Calculations on Ba2AgAu3Sb4 (P-4m2, no. 115) with r²SCAN+rVV10 yield an unscreened Drude ħω_p of 4.03 eV, a lowest principal unscreened plasma frequency of 2.43 eV, an energy of the lowest plasmon mode of 11.32 eV, a solar absorptance αs (opaque) of 49 %, a luminous transmittance T_lum for a 10 nm thin film of 28 % and a width of the energy range where the principal components of Re ε differ in sign of 0.00 eV.
With r2SCAN meta-GGA, we obtain for BaAu4Ga (C2/m) an unscreened Drude ħω_p of 3.89 eV, a lowest principal unscreened plasma frequency of 3.62 eV, a −ε′/ε″ (633 nm) of 0.65, a solar absorptance αs (opaque) of 33 %, a luminous transmittance T_lum for a 10 nm thin film of 31 % and a width of the energy range where the principal components of Re ε differ in sign of 0.00 eV.
Calculations on LaRuZnGa2 (P4/mmm, no. 123) with r2SCAN meta-GGA yield an unscreened Drude ħω_p of 3.42 eV, a lowest principal unscreened plasma frequency of 3.24 eV, an energy of the lowest plasmon mode of 13.00 eV, a solar absorptance αs (opaque) of 56 %, a luminous transmittance T_lum for a 10 nm thin film of 29 % and a width of the energy range where the principal components of Re ε differ in sign of 0.00 eV.
Calculations on Y2Ni2Ir (C2/c, no. 15) with r2SCAN meta-GGA yield an unscreened Drude ħω_p of 2.44 eV, a lowest principal unscreened plasma frequency of 2.07 eV, an energy of the lowest plasmon mode of 11.82 eV, a solar absorptance αs (opaque) of 41 %, a luminous transmittance T_lum for a 10 nm thin film of 20 % and a width of the energy range where the principal components of Re ε differ in sign of 0.00 eV.